At the r²SCAN+rVV10 level, RbSn$_4$S$_8$ (C2/m) (at 300 K) shows a median mean free path of heat carriers of 16 nm, a median v$_g$ of heat-carrying phonons of 2.4 km s⁻¹ and a κ-weighted median phonon relaxation time of 6.0 ps. At the r²SCAN level, Ba4Hf3O10 (I4/mmm) (at 600 K) shows a median mean free path of heat carriers of 5.9 nm, a median v$_g$ of heat-carrying phonons of 2.8 km s⁻¹ and a κ-weighted median phonon relaxation time of 2.6 ps. At the r²SCAN level, ZnS (P3m1) (at 600 K) shows a median mean free path of heat carriers of 110 nm, a median v$_g$ of heat-carrying phonons of 2.5 km s⁻¹ and a κ-weighted median phonon relaxation time of 37 ps. According to r²SCAN, CaCu(AsO4)(OH) (P212121) (at 600 K) has a median mean free path of heat carriers of 8.9 nm, a median v$_g$ of heat-carrying phonons of 3.0 km s⁻¹ and a κ-weighted median phonon relaxation time of 2.9 ps. According to r²SCAN, Ti$_2$Ni$_2$GaSb (I$\bar{4}$2d) (at 600 K) has a median mean free path of heat carriers of 33 nm, a median v$_g$ of heat-carrying phonons of 3.2 km s⁻¹ and a κ-weighted median phonon relaxation time of 9.3 ps. At the r²SCAN+rVV10 level, ordered CdTe$_{0.75}$Se$_{0.25}$ (P$\bar{4}$3m) (at 300 K) shows a median mean free path of heat carriers of 90 nm, a median v$_g$ of heat-carrying phonons of 1.6 km s⁻¹ and a κ-weighted median phonon relaxation time of 65 ps. According to r²SCAN+U, Bi$_2$CoSnO$_6$ (P2$_1$/c) (at 300 K) has a median mean free path of heat carriers of 1.9 nm, a median v$_g$ of heat-carrying phonons of 1.9 km s⁻¹ and a κ-weighted median phonon relaxation time of 1.5 ps. According to r²SCAN, MgIn$_2$GeN$_4$ (I$\bar{4}$2m) (at 300 K) has a median mean free path of heat carriers of 290 nm, a median v$_g$ of heat-carrying phonons of 3.5 km s⁻¹ and a κ-weighted median phonon relaxation time of 73 ps. At the r²SCAN level, olivine-type Mg$_2$GeSe$_4$ (at 300 K) shows a median mean free path of heat carriers of 38 nm, a median v$_g$ of heat-carrying phonons of 2.2 km s⁻¹ and a κ-weighted median phonon relaxation time of 15 ps. At the r²SCAN level, BaCoOS (Cmcm) (at 300 K) shows a median mean free path of heat carriers of 24 nm, a median v$_g$ of heat-carrying phonons of 2.3 km s⁻¹ and a κ-weighted median phonon relaxation time of 9.1 ps. At the r²SCAN+U level, SrMgVF$_6$ (P$\bar{3}$1c) (at 300 K) shows a median mean free path of heat carriers of 25 nm, a median v$_g$ of heat-carrying phonons of 2.7 km s⁻¹ and a κ-weighted median phonon relaxation time of 8.5 ps. At the r²SCAN level, Ca$_2$MnAs$_2$ (Cmc2$_1$) (at 600 K) shows a median mean free path of heat carriers of 12 nm, a median v$_g$ of heat-carrying phonons of 2.4 km s⁻¹ and a κ-weighted median phonon relaxation time of 4.1 ps. According to r²SCAN+rVV10, ordered In$_{0.75}$Al$_{0.25}$As (P$\bar{4}$3m) (at 300 K) has a median mean free path of heat carriers of 260 nm, a median v$_g$ of heat-carrying phonons of 2.2 km s⁻¹ and a κ-weighted median phonon relaxation time of 110 ps. At the r²SCAN level, Ca$_2$CuZn$_2$As$_3$ (P6$_3$/mmc) (at 300 K) shows a median mean free path of heat carriers of 30 nm, a median v$_g$ of heat-carrying phonons of 2.5 km s⁻¹ and a κ-weighted median phonon relaxation time of 12 ps. At the r²SCAN level, Li$_2$CdZrF$_8$ (I$\bar{4}$) (at 300 K) shows a median mean free path of heat carriers of 24 nm, a median v$_g$ of heat-carrying phonons of 2.5 km s⁻¹ and a κ-weighted median phonon relaxation time of 8.6 ps. At the r²SCAN+rVV10 level, TmOI (P4/nmm) (at 600 K) shows a median mean free path of heat carriers of 5.0 nm, a median v$_g$ of heat-carrying phonons of 2.3 km s⁻¹ and a κ-weighted median phonon relaxation time of 2.5 ps.